DFT results

[DFT-r2SCAN] Ce4PuS10 (space group #87): sizes of spin moments (with spin-orbit coupling, Pu) = 3.91 μB